First-principles data

compound & space group & functional & result \\
\hline
MnAgCl$_4$ & C2/c & r²SCAN+U+rVV10 & single-layer thickness (outermost atoms, center to center) 2.81 Å; layer-to-layer distance in the crystal 5.61 Å; distance of closest approach between atoms of different layers 3.49 Å \\
LaYRu & I4mm & r²SCAN+rVV10 & single-layer thickness (outermost atoms, center to center) 3.40 Å; layer strain upon isolation from the bulk -0.8 %; layer-to-layer distance in the crystal 6.82 Å; distance of closest approach between atoms of different layers 4.21 Å \\
Tl$_2$CN$_2$ & P$\bar{1}$ & r²SCAN+rVV10 & single-layer thickness (outermost atoms, center to center) 3.85 Å; layer-to-layer distance in the crystal 5.52 Å; distance of closest approach between atoms of different layers 3.41 Å \\
Ta$_2$HfSe$_6$ & C2/m & r²SCAN+rVV10 & single-layer thickness (outermost atoms, center to center) 3.31 Å; layer strain upon isolation from the bulk 0.0 %; layer-to-layer distance in the crystal 6.26 Å; distance of closest approach between atoms of different layers 3.65 Å \\
Al2P2Se6 & R3 & r²SCAN+rVV10 & single-layer thickness (outermost atoms, center to center) 3.17 Å; layer strain upon isolation from the bulk 0.0 %; layer-to-layer distance in the crystal 6.37 Å; distance of closest approach between atoms of different layers 3.80 Å \\
C$_8$H$_8$O$_4$Zn & P$\bar{1}$ & r²SCAN+rVV10 & single-layer thickness (outermost atoms, center to center) 12.26 Å; layer-to-layer distance in the crystal 12.36 Å; distance of closest approach between atoms of different layers 2.16 Å \\
PdNi$_2$Te$_6$ & P$\bar{3}$1m & r²SCAN+rVV10 & single-layer thickness (outermost atoms, center to center) 2.76 Å; layer strain upon isolation from the bulk -2.8 %; layer-to-layer distance in the crystal 5.24 Å; distance of closest approach between atoms of different layers 3.34 Å \\
NiNbTeSe & Pmna & r²SCAN+rVV10 & single-layer thickness (outermost atoms, center to center) 4.15 Å; layer-to-layer distance in the crystal 6.90 Å; distance of closest approach between atoms of different layers 3.72 Å \\